First-principles data

Q: What does PBE give for orthorhombic Mn₂Ni₂N (space group No. 65)?
A: The volume of the unit cell (Z = 2) is 107.1 Å³ and the volume per atom is 10.71 Å³.

Task: estimate the PET-OMat-S (machine-learned potential) result for trigonal Mg₄BC (space group No. 156).
Answer: volume of the unit cell (6 atoms) 89.37 Å³